First-principles data

compound, space group, functional, remark, result
Ti₂TaNb₂N₅, C2/m, PBEsol, -, volume of the conventional unit cell (20 atoms) 200.9 Å³; volume per atom 10.04 Å³
Al₂SeTe₂, R3̄m, LDA, -, "cell volume (hexagonal axes, 15 atoms) 368.8 Å³"
CsMgBeF₅, P1, PET-MAD-S 1.6 (machine-learned potential), -, conventional cell volume (8 atoms) 144.0 Å³
Y₂InGaAl₂N₆, P1, optB88-vdW, -, unit cell volume 166.3 Å³; number of formula units Z 1; volume per atom 13.86 Å³
Li₃CeBi₂, P3̄m1, PET-OMat-S (machine-learned potential), -, unit cell volume 145.2 Å³; number of formula units Z 1
Al₂PAs, P6̄m2, PBEsol, -, cell volume V 67.64 Å³; number of formula units Z 1; volume per atom 16.91 Å³
Cr2CoRh, I4/mmm, r2SCAN, -, volume of the unit cell 103.3 Å³; number of atoms in the cell 8; volume per atom 12.91 Å³
CdHgSSe, P3m1, Stillinger-Weber (force field), -, cell volume 105.5 Å³; number of atoms in the cell 4
Ag₂SbS₃, Imm2, HSEsol, doubtful: it relaxed to a cell whose proportions differ from the given one's by over 8%, unit-cell volume 283.3 Å³; number of atoms in the cell 12
AlBN₂, P3m1, LDA, -, cell volume V (Z = 1) 31.93 Å³
LiO, P4₂/mmc, PBEsol, -, volume of the conventional unit cell 41.66 Å³; number of atoms in the cell 4
ordered CuI₀.₅Br₀.₅, I4̄2d, r2SCAN+rVV10, -, unit cell volume 390.6 Å³; number of atoms in the cell 16; volume per atom 24.41 Å³
TaIrPtNi, I4̄m2, BEEF-vdW, -, unit cell volume (8 atoms) 118.1 Å³
Sc3Zr5Ga2C5Br, R3m, r2SCAN, -, "unit-cell volume (hexagonal axes, Z = 3) 769.0 Å³; volume per atom 16.02 Å³"
Zn₇Ni₈PdO₁₆, R3̄m, r2SCAN+U, -, "unit cell volume (hexagonal axes, Z = 3) 917.8 Å³"
Ti₃SnN₂, P6₃/mmc, PBEsol, -, cell volume (Z = 2) 148.3 Å³; volume per atom 12.36 Å³
InZr₃N₅, P1̄, r2SCAN, -, cell volume V 491.8 Å³; number of atoms in the cell 36
Sr₃CoN₃, Cmcm, N12, -, unit cell volume (28 atoms) 485.0 Å³; volume per atom 17.32 Å³
PtGa, P63/mmc, r2SCAN, -, unit cell volume (Z = 2) 67.48 Å³
Ge2BiGaSe5, P3m1, LDA, -, unit cell volume 201.1 Å³; number of formula units Z 1
alpha'-Sr2SiO4, Pnma, HSE06, -, cell volume (28 atoms) 391.2 Å³
Fe₄P₅O₁₃, P1̄, r2SCAN, not the ground state, unit cell volume 566.7 Å³; number of formula units Z 2; volume per atom 12.88 Å³
FeCrO(PO₄), C2/c, r2SCAN+U, -, unit-cell volume (32 atoms) 353.3 Å³
PbFe₆O₁₀, F23, r2SCAN+U, -, cell volume (Z = 8) 2013 Å³
Ti₃Sb, Pm3̄n, OFR2, -, cell volume (8 atoms) 138.6 Å³; volume per atom 17.33 Å³
antifluorite K₂O, Fm3̄m, r2SCAN+rVV10, -, conventional cell volume 252.8 Å³; number of formula units Z 4
CuGaC4PN3, R3m, r2SCAN, -, "volume of the conventional unit cell (hexagonal axes, 30 atoms) 647.5 Å³"
Sr₂CuZn, R3m, PBEsol, -, "cell volume V (hexagonal axes, Z = 3) 376.5 Å³"
CoSnF4, P21, r2SCAN+U+rVV10, -, volume of the conventional unit cell 1025 Å³; number of atoms in the cell 72; volume per atom 14.23 Å³
ScZrGa₂, Pmmm, PBEsol, -, unit-cell volume (Z = 1) 72.35 Å³
PdCd₄, I4/m, r2SCAN+rVV10, -, unit cell volume (10 atoms) 186.4 Å³
Lu₂NbVO₈, I4̄m2, HSE06, -, unit cell volume 324.6 Å³; number of formula units Z 2; volume per atom 13.53 Å³